DFT results

## CuCdZn2O4 (Amm2, No. 38)
WC results
total magnetic moment per formula unit: 0.00 μB

## Pt2Co4NiAl7 (Pm)
DFT-PBEsol results
remark: another spin order may be lower
total spin moment per formula unit: 2.30 μB